compound; symmetry; theory; result
cubic Al2Dy6O; Fm-3m; DFT-r2SCAN; "unit-cell volume 894.7 Å³; number of formula units Z 4; volume per atom 24.85 Å³"
tetragonal V4W4Ta; I4/mmm; r²SCAN+rVV10; unit-cell volume (18 atoms) 266.2 Å³
tetragonal SnHfSr2O6; I4/m; WC; unit-cell volume (Z = 2) 269.1 Å³
tetragonal Zn2SiS4; I-42d; SevenNet-0 (machine-learned potential); unit-cell volume (Z = 4) 579.6 Å³
PdSn; Pnma; DFT-r2SCAN; "unit-cell volume 156.1 Å³; number of formula units Z 4"
trigonal Ga3InAl2N3As3; P31m; DFT (LDA); unit-cell volume (Z = 1) 199.2 Å³
YIn2(PO4)3; Imma; DFT-r2SCAN; unit-cell volume (Z = 4) 816.5 Å³
monoclinic TiAgF6; C2/m; r²SCAN+rVV10; "unit-cell volume 219.2 Å³; number of atoms in the cell 16"
trigonal MoWN2; P-3m1; PET-OMat-S (machine-learned potential); "unit-cell volume 40.50 Å³; number of atoms in the cell 4"
orthorhombic AgKO2; Cmcm; DFT-r2SCAN; unit-cell volume (16 atoms) 298.9 Å³
Ta2VS2Se4; P3m1; rev-vdW-DF2; unit-cell volume (Z = 1) 189.0 Å³
tetragonal SnZn2GeAs4; I-4; DFT-r2SCAN; "unit-cell volume 382.4 Å³; number of atoms in the cell 16"
rhombohedral GaIr3Sc2; R-3m; DFT-PBEsol; unit-cell volume (hexagonal axes, 18 atoms) 291.4 Å³
hexagonal RhScB; P-62m; DFT-PBE; unit-cell volume (18 atoms) 234.2 Å³
tetragonal WTa3; P4/mmm; DFT-r2SCAN; unit-cell volume (8 atoms) 139.2 Å³
tetragonal Lu2SiSe; P4/mmm; DFT-r2SCAN; "unit-cell volume 90.34 Å³; number of formula units Z 1; volume per atom 22.58 Å³"
monoclinic Ti2HfSiO8; Pm; DFT-r2SCAN; "unit-cell volume 123.3 Å³; number of atoms in the cell 12"
monoclinic Ta2Te3; C2/m; r²SCAN+rVV10; unit-cell volume (20 atoms) 531.2 Å³
CsCl-type CuY; -; MS2; unit-cell volume (2 atoms) 41.08 Å³
monoclinic AlZnAu2; Cm; DFT-r2SCAN; "unit-cell volume 128.8 Å³; number of atoms in the cell 8; volume per atom 16.10 Å³"
monoclinic Sn5Ge3O8; Cm; rev-vdW-DF2; "unit-cell volume 539.8 Å³; number of formula units Z 2"
PbMoO4; I41/amd; DFT-r2SCAN; "unit-cell volume 411.4 Å³; number of formula units Z 4"
rhombohedral GaAlNd2O6; R-3; DFT-PBEsol; unit-cell volume (hexagonal axes, 30 atoms) 326.4 Å³
monoclinic Ni2Pt2Mn; C2/m; DFT-PBEsol; "unit-cell volume 128.8 Å³; number of formula units Z 2; volume per atom 12.88 Å³"
monoclinic HgSnCaO2Cl2; Cm; DFT-r2SCAN; "unit-cell volume 284.9 Å³; number of atoms in the cell 14"
tetragonal AuPd2Ca5; I4/mcm; DFT-r2SCAN; unit-cell volume (32 atoms) 851.8 Å³
monoclinic Ti3CN2; P21/m; GFN1-xTB (tight binding); "unit-cell volume 113.1 Å³; number of formula units Z 2"
orthorhombic In2AlIr3Ru3Zr3; Imm2; DFT-r2SCAN; unit-cell volume (24 atoms) 394.1 Å³
monoclinic SnPb5S6; P2/m; DFT-r2SCAN; "unit-cell volume 315.8 Å³; number of atoms in the cell 12"
Sn2SSe3; Pmn21; rev-vdW-DF2; "unit-cell volume 306.5 Å³; number of atoms in the cell 12; volume per atom 25.54 Å³"
monoclinic AlCdSiN3; P21; HSEsol; "unit-cell volume 133.2 Å³; number of atoms in the cell 12"
LaNiO3; Pm-3m; DFT-PBEsol; unit-cell volume (5 atoms) 54.18 Å³